Calculated properties

According to DFT-r2SCAN, MnGa2 (P4/mmm) has a unit cell volume of 48.93 Å³ and a number of atoms in the cell of 3.
At the vdW-DF2 level, Sn13C (I-4m2) shows a unit cell volume (Z = 2) of 1033 Å³.
According to DFT-PBE, Ga2Al4AsPSb4 (P3m1) has a volume of the conventional unit cell (12 atoms) of 328.1 Å³ and a volume per atom of 27.34 Å³.
According to PET-OMat-S (machine-learned potential), BaCuTeF (P4/nmm) has a volume of the conventional unit cell (8 atoms) of 188.6 Å³.
According to DFT-PBEsol, BaSrAl4S4Se4 (C222) has a unit cell volume of 718.7 Å³ and a number of formula units Z of 2.
At the DFT-r2SCAN level, TcAl2 (I4/mmm) shows a volume of the conventional unit cell (6 atoms) of 85.86 Å³ and a volume per atom of 14.31 Å³.
According to DFT-PBE, PtNiAl2 (Pmn2_1) has a conventional cell volume (Z = 2) of 112.6 Å³.
At the DFT-r2SCAN level, B2 NiMn (Pm-3m) shows a volume of the unit cell (2 atoms) of 24.96 Å³.
According to r²SCAN+rVV10, TlGe2SbSe6 (P1) has a volume of the unit cell (Z = 1) of 283.5 Å³ and a volume per atom of 28.35 Å³.
At the r²SCAN+U level, KLiTiF6 (Cmcm) shows a conventional cell volume of 501.5 Å³ and a number of formula units Z of 4.
At the DFT-r2SCAN level, Na2MgNiAs2 (P4/nmm) shows a unit cell volume of 243.4 Å³ and a number of formula units Z of 2.
According to mBEEF, Y3Sc2AlIn2N8 (P2/m) has a cell volume (16 atoms) of 201.9 Å³.
According to DFT-HSE06, Tl5BiSe4 (C2/m) has a unit cell volume (20 atoms) of 665.8 Å³.
At the DFT-HSE06 level, Pt2CuGa (Fm-3m) shows a volume of the unit cell of 223.6 Å³, a number of atoms in the cell of 16 and a volume per atom of 13.98 Å³.
At the DFT-r2SCAN level, CsNbB2O6 (Pmn2_1) shows a unit cell volume (20 atoms) of 295.8 Å³ and a volume per atom of 14.79 Å³.
At the r²SCAN+rVV10 level, LaNi5P3 (Cmcm) shows a unit cell volume of 477.0 Å³ and a number of formula units Z of 4.
According to DFT-PBEsol, Sc3Al2Ga2N7 (R3m) has a volume of the unit cell (hexagonal axes, 42 atoms) of 414.7 Å³ and a volume per atom of 9.874 Å³.
According to DFT-PBE, NbP (I4_1md) has a unit-cell volume (8 atoms) of 127.8 Å³.
According to PET-OMAD-S (machine-learned potential), RhAsP (P2_1/c) has a cell volume V (12 atoms) of 192.4 Å³.
At the DFT-PBE level, V3Fe2Cd6Al2 (I-43m) shows a unit cell volume (52 atoms) of 915.2 Å³.
According to DFT-PBE, cubic LaAlO3 (Pm-3m) has a cell volume of 55.28 Å³ and a number of formula units Z of 1.
At the MACE-MPA-0 (machine-learned potential) level, MgSn (Pm-3m) shows a unit cell volume (Z = 1) of 48.81 Å³.
At the DFT-HSE06 level, Zr2WN3 (C2/m) shows a unit cell volume (12 atoms) of 134.1 Å³.
According to DFT-r2SCAN, TaVH4 (P4/mmm) has a cell volume V of 42.12 Å³ and a number of formula units Z of 1.
According to PBE+D3(BJ), BiInTe3 (C2/m) has a unit cell volume (20 atoms) of 641.2 Å³.
At the DFT-r2SCAN level, WCrPd6 (Pmm2) shows a unit cell volume of 118.2 Å³, a number of atoms in the cell of 8 and a volume per atom of 14.77 Å³.
According to DFT-r2SCAN, LaNi4Ge (Cmmm) has a cell volume of 174.5 Å³, a number of formula units Z of 2 and a volume per atom of 14.54 Å³.
According to DFT-r2SCAN, CrPt12Zn3 (P4/mmm) has a cell volume (Z = 1) of 236.2 Å³.
According to MACE-MPA-0 (machine-learned potential), MoWIrNi (Fmmm) has a unit cell volume of 452.7 Å³ and a number of atoms in the cell of 32.
At the DFT-PBEsol level, HgMg7S6Te2 (P3m1) shows a conventional cell volume (16 atoms) of 404.8 Å³.
According to DFT-r2SCAN, CePdGe (Pnma) has a unit cell volume (Z = 12) of 757.4 Å³.
At the r²SCAN+rVV10 level, C19H13N5O2 (Cc) shows a cell volume (Z = 4) of 1583 Å³.